Within r2SCAN, cubic CrMn (Pm-3m, No. 221) is found to have a calculated VBM–CBM gap of 0.00 eV. monoclinic AsIr2SbZr2 (Pm, No. 6) was studied in HSE06, where its calculated VBM–CBM gap equals 1.45 eV. Within r2SCAN+SOC, tetragonal BaSr2Zn (P4mm, No. 99) is found to have a calculated VBM–CBM gap of 0.00 eV. Within HSE06, orthorhombic BaHIO (Pnma, No. 62) is found to have a calculated VBM–CBM gap of 5.27 eV. monoclinic CeS6Sc3 (P21/m, No. 11) was studied in r2SCAN, where its calculated VBM–CBM gap equals 0.10 eV. Within r2SCAN, rhombohedral C3N6Sc2 (R-3c, No. 167) is found to have a calculated VBM–CBM gap of 3.68 eV. MgSe2O5 (Pbcn) was studied in r2SCAN, where its calculated VBM–CBM gap equals 3.51 eV. Within r2SCAN+rVV10, monoclinic CeP2Rb3Se8 (P21/c, No. 14) is found to have a calculated VBM–CBM gap of 0.87 eV. triclinic Ag2CuF8Pb (P-1, No. 2) was studied in HSE06, where its calculated VBM–CBM gap equals 1.91 eV. Within PBEsol, orthorhombic InIr2Y2 (Immm, No. 71) is found to have a calculated VBM–CBM gap of 0.00 eV. Within HSE06, rhombohedral Br6GaNa2Sc (R3, No. 146) is found to have a calculated VBM–CBM gap of 3.38 eV. Within HSE06, orthorhombic AsHO5SrZn (P212121, No. 19) is found to have a calculated VBM–CBM gap of 4.87 eV. orthorhombic RuSi2 (Cmce, No. 64) was studied in DD-r2SCANH with spin-orbit coupling, where its calculated VBM–CBM gap equals 1.04 eV. Within HSE06, half-Heusler IrNbSn is found to have a calculated VBM–CBM gap of 1.29 eV. Sc3GaAl2N6 (P-3m1) was studied in HSE06, where its calculated VBM–CBM gap equals 2.14 eV. BaYCuCoO5 (P4/nmm) was studied in HSE06, where its calculated VBM–CBM gap equals 2.47 eV. tetragonal Bi2IO4Sm (P4/mmm, No. 123) was studied in HSE06 (remark: 4f levels left out), where its calculated VBM–CBM gap equals 2.09 eV. Within r2SCAN+D3(BJ), hexagonal GaInSSe (P63mc, No. 186) is found to have a calculated VBM–CBM gap of 1.11 eV. Within HSE06, orthorhombic Bi2In4O9 (Pbam, No. 55) is found to have a calculated VBM–CBM gap of 3.63 eV. Within r2SCAN+rVV10, GeSe2 (P21/c) is found to have a calculated VBM–CBM gap of 1.51 eV. In the lab, GeSe2 (amorphous) shows an optical gap of 2.2 eV (optical absorption). RbPaCl5 (C2/c) was studied in HSE06, where its calculated VBM–CBM gap equals 3.29 eV. tetragonal MnSn2 (I4/mcm, No. 140) (-1.2% isotropic strain within the (110) plane) was studied in PBEsol+DMFT, where its calculated VBM–CBM gap equals 0.00 eV. orthorhombic AgNbRb2S4 (Fddd, No. 70) was studied in HSE06, where its calculated VBM–CBM gap equals 3.13 eV. trigonal BiGeTe3 (P-31m, No. 162) was studied in HSE06, where its calculated VBM–CBM gap equals 0.47 eV.